With DFT (PBEsol), we obtain for La2S2Se (Immm) a cell volume of 322.2 Å³ and a number of atoms in the cell of 10.